Simulation summary

beta-AlGaO3 by PBE => unit cell volume 208.4 Å³, number of atoms in the cell 20, volume per atom 10.42 Å³
ScAgC (space group Ama2) by r2SCAN => unit-cell volume 2282 Å³, number of formula units Z 52, volume per atom 14.63 Å³
MoNbS4 (space group Pmma) by rVV10 => unit cell volume (12 atoms) 231.9 Å³, volume per atom 19.33 Å³
La2NiCu3 (space group Pmm2) by PBEsol => conventional cell volume 116.7 Å³, number of formula units Z 1
Hf3NbO8 (space group Cmmm) by PBE => cell volume V 260.9 Å³, number of atoms in the cell 24, volume per atom 10.87 Å³
TiAgAl2 (space group P4/mmm) by PBEsol => unit-cell volume 62.87 Å³, number of atoms in the cell 4
Fe2Co5Ni2Si (space group P4/mmm) by OFR2 => unit cell volume (10 atoms) 100.4 Å³
Bi23MoSe30S6 (space group Cm) by r2SCAN+rVV10 => unit cell volume 3535 Å³, number of atoms in the cell 120
Gd4Co3Ga16 (space group P4/mmm) by r2SCAN => conventional cell volume 397.9 Å³, number of formula units Z 1
Tl2TiFCl4 (space group P4/mmm) by r2SCAN => unit cell volume 220.1 Å³, number of formula units Z 1, volume per atom 27.52 Å³
NaLi2Lu3Rh3Sb3 (space group Imm2) by PBEsol => unit cell volume 421.0 Å³, number of formula units Z 2
Sr2CN2H2 (space group P-3m1) by rev-vdW-DF2 => cell volume 117.8 Å³, number of formula units Z 1
Hg2Zn4Se3Te3 (space group P3m1) by Stillinger-Weber (force field) => volume of the conventional unit cell 324.4 Å³, number of atoms in the cell 12
AlB2-type titanium diboride (space group P6/mmm) by RPBE => unit cell volume (Z = 1) 26.19 Å³
Ta5C3 (space group R-3m) by r2SCAN => unit cell volume (hexagonal axes) 314.9 Å³, number of formula units Z 3, volume per atom 13.12 Å³
Ba2ScO3Cl (space group P4/nmm) by PBEsol => unit cell volume (14 atoms) 254.8 Å³
AgAlSe2 (space group R-3m) by PET-OMat-S+D3(BJ) (machine-learned potential) => cell volume (hexagonal axes, 12 atoms) 272.7 Å³
In2N (space group P63mc) by PET-OMat-S (machine-learned potential) => unit cell volume (Z = 2) 108.9 Å³
Cs2InScBrCl5 (space group I4mm) by PET-OMat-S (machine-learned potential) => volume of the conventional unit cell (20 atoms) 712.1 Å³
MgCu2Sn (space group Fm-3m) by HSE06 => cell volume V 259.7 Å³, number of atoms in the cell 16, volume per atom 16.23 Å³
Ti8PtSn2 (space group C2/m) by r2SCAN => volume of the unit cell 387.4 Å³, number of atoms in the cell 22, volume per atom 17.61 Å³
Sn8Ge4PbSi3 (space group Pm) by PET-OMat-S (machine-learned potential) => volume of the conventional unit cell 486.4 Å³, number of formula units Z 1
CsMn2P2 (space group I4/mmm) by r2SCAN => volume of the unit cell 243.5 Å³, number of formula units Z 2
zirconium nitride fluoride (space group P4/nmm) by HSE06+D3 => cell volume V (6 atoms) 77.10 Å³